[r2SCAN+rVV10] Sn2(BF4)F3 [Pnma]: averaged Sn self-IFC = 167 N/m, averaged B self-IFC = 581 N/m, averaged F self-IFC = 161 N/m
[r²SCAN] cubic Laves phase EuPt2: averaged Eu self-IFC = 86 N/m, averaged Pt self-IFC = 157 N/m
[r²SCAN] ZnAl4O7 [C2/c]: averaged Zn self-IFC = 171 N/m, averaged Al self-IFC = 429 N/m, averaged O self-IFC = 299 N/m
[r2SCAN+U] Ca6Ni5O15 [P21]: averaged Ca self-IFC = 114 N/m, averaged Ni self-IFC = 507 N/m, averaged O self-IFC = 196 N/m
[r²SCAN] Ta4AlC3 MAX phase: averaged Ta self-IFC = 291 N/m, averaged Al self-IFC = 103 N/m, averaged C self-IFC = 282 N/m
[r²SCAN] CuF3 [R-3c]: averaged Cu self-IFC = 378 N/m, averaged F self-IFC = 141 N/m
[r2SCAN+U] SrCaCrF7 [Pnma]: averaged Sr self-IFC = 129 N/m, averaged Ca self-IFC = 141 N/m, averaged Cr self-IFC = 477 N/m, averaged F self-IFC = 116 N/m
[r²SCAN] silicon(IV) oxide (SiO2) [I-42d]: averaged Si self-IFC = 797 N/m, averaged O self-IFC = 420 N/m
[r²SCAN] RbCr3S5 [C2/m]: averaged Rb self-IFC = 35 N/m, averaged Cr self-IFC = 183 N/m, averaged S self-IFC = 140 N/m
[r²SCAN] monoclinic tungstic oxide [P21/c]: averaged W self-IFC = 746 N/m, averaged O self-IFC = 281 N/m
[r2SCAN+rVV10] Ba3In2As4 [C2/m]: averaged Ba self-IFC = 60 N/m, averaged In self-IFC = 103 N/m, averaged As self-IFC = 85 N/m
[r²SCAN] caesium sulfamate (CsNH2SO3) [P21/c]: averaged Cs self-IFC = 32 N/m, averaged N self-IFC = 695 N/m, averaged H self-IFC = 259 N/m, averaged S self-IFC = 1219 N/m, averaged O self-IFC = 363 N/m
[r²SCAN] YMnSi [P4/nmm]: averaged Y self-IFC = 115 N/m, averaged Mn self-IFC = 120 N/m, averaged Si self-IFC = 128 N/m
[r²SCAN] NaZr2(PO4)3 [R-3c]: averaged Na self-IFC = 29 N/m, averaged Zr self-IFC = 404 N/m, averaged P self-IFC = 1019 N/m, averaged O self-IFC = 349 N/m
[r²SCAN] FeGeOS [Pca21]: averaged Fe self-IFC = 114 N/m, averaged Ge self-IFC = 159 N/m, averaged O self-IFC = 152 N/m, averaged S self-IFC = 117 N/m
[r²SCAN] Sc5Hf3N8 [R-3m]: averaged Sc self-IFC = 220 N/m, averaged Hf self-IFC = 279 N/m, averaged N self-IFC = 209 N/m
[r²SCAN] Sn(PO4)F [Pnma]: averaged Sn self-IFC = 488 N/m, averaged P self-IFC = 1023 N/m, averaged O self-IFC = 372 N/m, averaged F self-IFC = 134 N/m
[r2SCAN+rVV10] aluminum oxide chloride (AlOCl) [Pca21]: averaged Al self-IFC = 387 N/m, averaged O self-IFC = 312 N/m, averaged Cl self-IFC = 114 N/m
[r²SCAN] shandite Ni3Sn2S2: averaged Ni self-IFC = 113 N/m, averaged Sn self-IFC = 76 N/m, averaged S self-IFC = 174 N/m
[r2SCAN+rVV10] chromium diselenide (CrSe2) [R3m]: averaged Cr self-IFC = 212 N/m, averaged Se self-IFC = 133 N/m
[r2SCAN+U] MnSbO4 [Cmmm]: averaged Mn self-IFC = 306 N/m, averaged Sb self-IFC = 578 N/m, averaged O self-IFC = 242 N/m
[r²SCAN] Li8Bi2PdO10 [C2/m]: averaged Li self-IFC = 52 N/m, averaged Bi self-IFC = 501 N/m, averaged Pd self-IFC = 384 N/m, averaged O self-IFC = 169 N/m
[r²SCAN] MgHfN2 [R-3m]: averaged Mg self-IFC = 128 N/m, averaged Hf self-IFC = 324 N/m, averaged N self-IFC = 221 N/m
[r²SCAN] YNiB4 [I4/mmm]: averaged Y self-IFC = 140 N/m, averaged Ni self-IFC = 229 N/m, averaged B self-IFC = 284 N/m
[r²SCAN] Pd20Te7 [R-3]: averaged Pd self-IFC = 82 N/m, averaged Te self-IFC = 125 N/m
[r2SCAN+rVV10] AgIn3P2Se2 [P-4m2]: averaged Ag self-IFC = 51 N/m, averaged In self-IFC = 140 N/m, averaged P self-IFC = 167 N/m, averaged Se self-IFC = 120 N/m
[r2SCAN+rVV10] Rb3Sc2Cl9 [R-3c]: averaged Rb self-IFC = 19 N/m, averaged Sc self-IFC = 188 N/m, averaged Cl self-IFC = 68 N/m
[r²SCAN] Ca2CuZn2P3 [P63/mmc]: averaged Ca self-IFC = 80 N/m, averaged Cu self-IFC = 98 N/m, averaged Zn self-IFC = 86 N/m, averaged P self-IFC = 140 N/m
[r²SCAN] Co13Pt3 [P-6m2]: averaged Co self-IFC = 132 N/m, averaged Pt self-IFC = 216 N/m
[r²SCAN] BaMnRhO6 [P312]: averaged Ba self-IFC = 74 N/m, averaged Mn self-IFC = 366 N/m, averaged Rh self-IFC = 589 N/m, averaged O self-IFC = 198 N/m
[r²SCAN] bismuth orthoarsenate (BiAsO4) [P21/c]: averaged Bi self-IFC = 142 N/m, averaged As self-IFC = 753 N/m, averaged O self-IFC = 240 N/m
[r²SCAN] Sr3Cu2O5 [Immm]: averaged Sr self-IFC = 129 N/m, averaged Cu self-IFC = 213 N/m, averaged O self-IFC = 129 N/m